| formula | space group | functional | remark | d ln M/d ln V | incompressibility K [GPa] |
|---|---|---|---|---|---|
| Mn3TiP6Te2O24 | R3 | r2SCAN+U | - | 0.02 | 60.2 |
| Ti4BaTe8 | R-3m | r2SCAN+rVV10 | - | 0.44 | 26.7 |
| FeTb3B7 | Cmcm | r2SCAN | 4f moments left out | 3.93 | 169 |
| Gd2CaO4 | Fd-3m | r2SCAN | - | 0.02 | 114 |
| Ga5FeTi | P4/mmm | r2SCAN | - | 2.12 | 107 |
| FeLu6Sb2 | P-62m | r2SCAN | - | 1.21 | 68.7 |
| Fe2NiRh9 | P4/mmm | r2SCAN | - | 0.94 | 246 |
| PdFe2Sc8 | C2/m | r2SCAN | - | 2.16 | 64.4 |